{"compound": "β-InSe", "space_group": "P63/mmc", "method": "a fit to the RPA's screening (on r²SCAN's bands)", "screening parameter [Å⁻¹]": 1.16}
{"compound": "SrMgO2", "space_group": "Pnma", "method": "a fit to the RPA's screening (on r²SCAN's bands)", "screening parameter [Å⁻¹]": 1.38}
{"compound": "Ba6SbP3", "space_group": "I-42d", "method": "a fit to the RPA's screening (on r²SCAN's bands)", "screening parameter [Å⁻¹]": 1.13}
{"compound": "Ba2SrO3", "space_group": "Immm", "method": "a fit to the RPA's screening (on r²SCAN's bands)", "screening parameter [Å⁻¹]": 1.36}
{"compound": "WSi2N4", "space_group": "R3m", "method": "a fit to the RPA's screening (on r²SCAN's bands)", "screening parameter [Å⁻¹]": 1.43}
{"compound": "In4Se3", "space_group": "Pnnm", "method": "a fit to the RPA's screening (on r²SCAN's bands)", "screening parameter [Å⁻¹]": 1.16}
{"compound": "Pm2SeO6", "space_group": "P21/c", "method": "a fit to the RPA's screening (on r²SCAN's bands)", "screening parameter [Å⁻¹]": 1.41}